Computed values

- zinc-blende GaAs (F-43m), interstitial Ru: DD-RSH-CAM emission linewidth at 300 K for electron capture by the +2 charge state 0.24 eV